Compound & Symmetry & Method & Result \\
\hline
hexagonal KLiSe & P6₃/mmc & r2SCAN+rVV10 & volume of the conventional unit cell 150.6 Å³; number of atoms in the cell 6 \\
monoclinic Sc₃Ga₂AlN₆ & Cm & DFT-PBEsol & unit cell volume (Z = 2) 244.8 Å³ \\
tetragonal Ga₂PN & P4/mmm & LAK & cell volume 54.55 Å³; number of formula units Z 1 \\
rhombohedral Be₂Cd₃Se₃Te₂ & R3m & PET-OMat-S (machine-learned potential) & volume of the unit cell (hexagonal axes, 30 atoms) 806.8 Å³; volume per atom 26.89 Å³ \\